First-principles data

r²SCAN+rVV10 run on NbS₂ (R3̄m) finished: cell volume (hexagonal axes, Z = 6) = 355.1 Å³, volume per atom = 19.73 Å³
r²SCAN+U run on ZnV₄(PO₄)₆ (P1̄) finished: cell volume (35 atoms) = 401.5 Å³
MACE-MPA-0 (machine-learned potential) run on W2MoGeSi5 (Cm) finished: cell volume (Z = 2) = 248.2 Å³
PET-MAD-S 1.6 (machine-learned potential) run on Sc6P3TeSe2 (C2/m) finished: cell volume (Z = 2) = 490.2 Å³
OFR2 run on vacancy-ordered double perovskite Cs₂TeCl₆ finished: cell volume = 1102 Å³, number of atoms in the cell = 36
PBE run on Dy₃Mn₆NiC₂ (R3̄m) finished: cell volume (hexagonal axes, Z = 3) = 501.5 Å³
r²SCAN+U run on Cu₂Co₇O₉ (C2/m) finished: cell volume = 352.1 Å³, number of atoms in the cell = 36
MACE-MPA-0 (machine-learned potential) run on La₂CuSn₄ (Pm) finished: cell volume (7 atoms) = 189.0 Å³
vdW-DF2 run on half-Heusler LiZnN finished: cell volume = 127.2 Å³, number of formula units Z = 4
optB86b-vdW run on chalcopyrite AgGaTe₂ finished: cell volume = 492.3 Å³, number of atoms in the cell = 16
WC run on L12 AuAg₃ finished: cell volume (4 atoms) = 67.20 Å³, volume per atom = 16.80 Å³
PBEsol run on MoCrAl₃Si (Pc) finished: cell volume (12 atoms) = 167.0 Å³
PET-OMat-S (machine-learned potential) run on B₂AsSb (R3m) finished: cell volume (hexagonal axes, Z = 3) = 194.6 Å³
PBEsol run on AgMnSi (P4/nmm) finished: cell volume = 86.16 Å³, number of atoms in the cell = 6
MS0 run on BPO₄ (F4̄3m) finished: cell volume (24 atoms) = 315.4 Å³, volume per atom = 13.14 Å³
BLYP run on NiAgPd₂In₂ (P3m1) finished: cell volume = 107.8 Å³, number of formula units Z = 1
MS-B86bl run on TaAs (I4₁md) finished: cell volume (Z = 4) = 137.3 Å³
r2SCAN run on EuRh₂As₂ (I4/mmm) finished: cell volume = 191.0 Å³, number of formula units Z = 2
PBEsol run on In₃AlAs₄ (R3m) finished: cell volume (hexagonal axes) = 642.7 Å³, number of formula units Z = 3
PBE run on Os (P63/mmc) finished: cell volume = 28.56 Å³, number of atoms in the cell = 2
PBEsol run on MgY2 (I4/mmm) finished: cell volume (6 atoms) = 168.6 Å³
r2SCAN run on Mg₂HfTi₂CN₄ (R3̄m) finished: cell volume (hexagonal axes, 30 atoms) = 313.5 Å³
HSE06 run on Ag₂Ge₄Sb₅As (Cm) finished: cell volume (24 atoms) = 691.7 Å³, volume per atom = 28.82 Å³
PBEsol run on CsGeSbI6 (P312) finished: cell volume (9 atoms) = 436.0 Å³